Computed values

CuScHfS4 [Imma], Cu on Sc's site, in the growth that favours it most by r²SCAN with HSE06 band edges (remark: further charges may be stable) -> formation energy (charge -1, Fermi level at VBM) 1.42 eV, formation energy (charge -2, Fermi level at VBM) 2.27 eV
lithium fluoride (LiF) [Fm$\bar{3}$m] by BLYP -> ΔH$_{f}$ -3.10 eV/atom [experiment: formation enthalpy = -612.1 kJ/mol (cubic, 298 K)]
KLaTe2 [R-3m], Mg on La's site by r²SCAN+rVV10 with HSE06 band edges -> number of unpaired electrons (q = +1) 0.00, number of unpaired electrons (q = 0) 1, number of unpaired electrons (q = -1) 0.00
WPdNi$_{2}$Ge$_{2}$ [P4mm] by optPBE-vdW (remark: doubtful: it includes the strain energy of another functional's geometry) -> ΔH$_{f}$ -0.07 eV/atom
SrCu2As2 [I4/mmm], (001) surface by r²SCAN+rVV10 -> E$_{surf}$ 0.80 J m-2
Ca$_{2}$Zn$_{7}$Al [P$\bar{4}$m2] by r2SCAN meta-GGA -> interband contribution to ε$_{2}$ at 3 eV 9.5, interband contribution to ε$_{2}$ at 5 eV 4.6
CaYNi$_{4}$P$_{4}$ [P4/mmm] by r2SCAN meta-GGA -> L* value 73, CIELAB a* (+ red, − green) 1, color parameter b* 4, C* (CIELAB color) 4
Ni$_{5}$TiS$_{2}$ [I4/mmm] by DFT-LDA (remark: doubtful: it includes the strain energy of another functional's geometry) -> ΔH$_{f}$ -0.52 eV/atom
Sc$_{3}$Co$_{2}$Al [P4/mmm] by r2SCAN meta-GGA -> optical reflectivity R at 450 nm 52 %, optical reflectivity R at 550 nm 48 %, optical reflectivity R at 633 nm 45 %, optical reflectivity R at 650 nm 45 %
BaGaTaO5 [C2/c] by r2SCAN meta-GGA -> electronic contribution to the dielectric constant 4.01, ε$_{ionic}$ 17.8, refr. index 2.00, birefringence δ 0.056, below-bandgap Fresnel reflectance 0.111, electronic polarisability 13.8 Å³ per formula unit
Mn2I3Br3 [Pm] by r²SCAN+U+rVV10 -> shortest Mn–Br distance 2.60 angstrom, shortest Mn–I distance 2.92 angstrom
Na$_{2}$Ca$_{2}$(CO$_{3}$)$_{3}$ [Amm2] by r2SCAN meta-GGA -> average QTAIM charge of Na 0.90 e, average QTAIM charge of Ca 1.65 e, average QTAIM charge of C 2.36 e, average QTAIM charge of O -1.35 e
Ag$_{2}$PdBr$_{8}$ [C2/m] by r²SCAN+rVV10 shifted to the HSE06 gap -> refractive index at 589 nm for light polarized along b 2.61, refractive index at 589 nm in a direction 32° from the a axis 3.01, 589 nm refractive index for polarization 56° off the c-axis 4.91
Fe$_{3}$Pt$_{2}$, (001) thin film, film thickness ~9 Å, {100}-oriented with respect to the parent cubic axes by r2SCAN meta-GGA -> density of states N(E) averaged over approximately E$_{F}$ ± 0.2 eV 0.793 states/eV per atom, near-E$_{F}$ spin polarization -58.93 %, maximum site-projected spin moment 3.205 μB
SrCa2Te3 [Immm] by HSE06 hybrid DFT -> calculated minimum direct band gap 3.06 eV, calculated band gap in the presence of spin-orbit coupling 2.03 eV, calculated minimum vertical band gap in the presence of SOC 2.81 eV
K2AuCuTe2 [P-6m2] by MACE-MPA-0 (machine-learned potential) -> B$_{0}$ 25 GPa
Pd$_{8}$AlSn$_{2}$ [Immm] by r2SCAN meta-GGA -> ε$_{1}$ at 633 nm -7.6, imaginary part of the relative permittivity at 633 nm 19
titanium(IV) telluride (TiTe$_{2}$) [P6$_{3}$/mmc] by HSE06+D3(BJ) (remark: doubtful: it includes the strain energy of another functional's geometry) -> ΔH$_{f}$ -0.69 eV/atom [experiment: TiTe2 (P-3m1): formation enthalpy = -50.9 kcal/mol]
Y$_{2}$NBi [P4/nmm], (110) biaxial strain, ε = -2% by r2SCAN meta-GGA -> density of states N(E) averaged over approximately E$_{F}$ ± 0.2 eV 0.075 states/eV per atom, strain energy 11.55 meV/atom, average in-plane stress (tensile positive) -4.151 GPa
YCu$_{5}$Zn$_{7}$ [Imm2] by r2SCAN meta-GGA -> ΔH$_{f}$ -0.21 eV/atom
RbNa$_{2}$Ag$_{3}$Sb$_{2}$ [R$\bar{3}$m] by HSE06 hybrid DFT -> calculated minimum direct band gap 0.98 eV, calculated band gap in the presence of spin-orbit coupling 0.80 eV, calculated minimum vertical band gap in the presence of SOC 0.80 eV
HfPdGa$_{5}$ [P4/mmm] by r2SCAN meta-GGA -> B$_{0}$ 108 GPa
KLi$_{3}$Pa$_{2}$Se$_{6}$ [C2/m] by r²SCAN+rVV10 -> shortest Li–Se distance 2.63 angstrom, shortest Pa–Se distance 2.72 angstrom, shortest K–Se distance 3.20 angstrom
ScPd2In3 [Pmc21] by r2SCAN meta-GGA -> DOS(E$_{F}$) 0.34 per eV per atom